DFT results

| compound | space group | theory | result |
|---|---|---|---|
| Bi2WO6 | P4_2/mnm | r2SCAN meta-GGA | unit cell volume (Z = 2) 262.4 Å³ |
| Sr2YCo2GaO7 | Ima2 | r2SCAN+U | volume of the conventional unit cell (Z = 4) 693.7 Å³; volume per atom 13.34 Å³ |